Sm2PdAs2 (P63/mmc) | DFT-r2SCAN (remark: 4f moments left out) | total magnetic moment per formula unit: 0.00 μB
AlZn₂Ag (R-3m, rhombohedral) | r2SCAN+rVV10 | magnetic moment per formula unit: 0.00 μB